Calculated properties

Q: What does r²SCAN give for SrLa₃Ir (Imma)?
A: The distance to the convex hull is 69 meV/atom, the cohesive energy is 4.50 eV atom⁻¹, the density of states at the Fermi level is 1.12 per eV per atom, the bare Sommerfeld coefficient is 13.25 mJ/(mol K²), the theoretical density is 6.04 g cm⁻³ and the formation energy with SOC is -0.346 eV atom⁻¹.